According to hybrid DFT (HSE06), Ca₃InN₃ (Cmcm) has a volume of the conventional unit cell of 479.5 Å³ and a number of formula units Z of 4.
According to DFT (r2SCAN), Ca₉La₃Ni₃Ti₅TaN₁₈ (Fmm2) has a volume of the conventional unit cell of 2307 Å³, a number of formula units Z of 4 and a volume per atom of 14.79 Å³.
At the DFT (PBEsol) level, Fe₂Ni₃ (C2/m) shows a volume of the conventional unit cell (10 atoms) of 107.3 Å³.
According to DFT (PBEsol), CrRu2 (C2/m) has a volume of the conventional unit cell of 152.6 Å³ and a number of atoms in the cell of 12.
According to DFT (PBEsol), Ir₂PtAl₄ (R3̄m) has a volume of the conventional unit cell (hexagonal axes) of 312.4 Å³ and a number of atoms in the cell of 21.
According to r²SCAN+rVV10, Tl₃VO₆ (Cm) has a volume of the conventional unit cell of 349.6 Å³, a number of atoms in the cell of 20 and a volume per atom of 17.48 Å³.
According to SevenNet-l3i5 (machine-learned potential), CrNbO₄ (I4̄m2) has a volume of the conventional unit cell of 151.2 Å³ and a number of formula units Z of 2.
At the SevenNet-0+D3(BJ) (machine-learned potential) level, In₂SeS (P3̄m1) shows a volume of the conventional unit cell (8 atoms) of 223.9 Å³.
According to DFT (PBEsol), Sr2PtP (Amm2) has a volume of the conventional unit cell of 204.8 Å³ and a number of formula units Z of 2.
According to GFN1-xTB (tight binding), PtCo₃Si₄ (Pm) has a volume of the conventional unit cell (Z = 1) of 106.7 Å³ and a volume per atom of 13.34 Å³.
At the DFT (r2SCAN) level, ScHf₆TaGe₁₆ (C2) shows a volume of the conventional unit cell (48 atoms) of 846.7 Å³.
According to Stillinger-Weber (force field), Cd5ZnSe3Te3 (Cm) has a volume of the conventional unit cell of 714.7 Å³, a number of formula units Z of 2 and a volume per atom of 29.78 Å³.
According to HSE12s, SrAgSi (I4̄m2) has a volume of the conventional unit cell (12 atoms) of 307.6 Å³ and a volume per atom of 25.63 Å³.
At the hybrid DFT (HSE06) level, LiCu₂BiS₄ (I4̄2m) shows a volume of the conventional unit cell (Z = 2) of 337.0 Å³.
At the DFT (r2SCAN) level, Au₄GaSn (C2/m) shows a volume of the conventional unit cell (12 atoms) of 239.8 Å³.
According to DFT (r2SCAN), Sc2CoIrGa4 (Amm2) has a volume of the conventional unit cell of 257.1 Å³, a number of atoms in the cell of 16 and a volume per atom of 16.07 Å³.
At the PET-OMAD-S (machine-learned potential) level, MgHfPt₂Sb₂ (I4̄2d) shows a volume of the conventional unit cell (24 atoms) of 503.1 Å³.
According to DFT (PBE), ZrCu (P6̄m2) has a volume of the conventional unit cell of 36.30 Å³ and a number of atoms in the cell of 2.
According to HSE06+D3, Zn₂Te₃O₈ (C2/c) has a volume of the conventional unit cell (Z = 4) of 741.5 Å³.
At the PBE+D3(BJ) level, Hf₂ZrS₆ (C2/m) shows a volume of the conventional unit cell (18 atoms) of 388.9 Å³ and a volume per atom of 21.61 Å³.
According to PET-OMat-S (machine-learned potential), TiMo₂Si₃C₆ (P3m1) has a volume of the conventional unit cell of 140.0 Å³ and a number of formula units Z of 1.
According to DFT (r2SCAN), SrPbZr₃O₈ (Cm) has a volume of the conventional unit cell (26 atoms) of 406.6 Å³ and a volume per atom of 15.64 Å³.
At the r²SCAN+rVV10 level, Mn₃Cr₂S₈ (Imm2) shows a volume of the conventional unit cell (Z = 2) of 482.6 Å³ and a volume per atom of 18.56 Å³.
At the rVV10 level, PdWS₂Se₂ (Cm) shows a volume of the conventional unit cell of 251.7 Å³, a number of atoms in the cell of 12 and a volume per atom of 20.98 Å³.
According to DFT (r2SCAN), FeRuRh₃ (P2₁/m) has a volume of the conventional unit cell of 134.6 Å³, a number of formula units Z of 2 and a volume per atom of 13.46 Å³.
According to PET-OMat-S (machine-learned potential), YAu₂Sn₂ (P4/nmm) has a volume of the conventional unit cell of 242.3 Å³, a number of formula units Z of 2 and a volume per atom of 24.23 Å³.
At the hybrid DFT (HSE06) level, Fe(OH)₃ (R3̄) shows a volume of the conventional unit cell (hexagonal axes) of 651.0 Å³ and a number of formula units Z of 12.
At the r²SCAN+rVV10 level, MgYIr₄ (F4̄3m) shows a volume of the conventional unit cell of 407.4 Å³ and a number of atoms in the cell of 24.
At the DFT (r2SCAN) level, Pt₃Cu₈ (C2/m) shows a volume of the conventional unit cell (Z = 2) of 277.6 Å³ and a volume per atom of 12.62 Å³.
According to DFT (PBEsol), Sr2GeO4 (Ama2) has a volume of the conventional unit cell of 428.0 Å³ and a number of atoms in the cell of 28.
According to r²SCAN+D4, Ga₃AlNAs₃ (Pm) has a volume of the conventional unit cell of 151.6 Å³, a number of formula units Z of 1 and a volume per atom of 18.95 Å³.
According to DFT (PBEsol), MnV₃Al₂B₄ (Cm) has a volume of the conventional unit cell (20 atoms) of 194.6 Å³.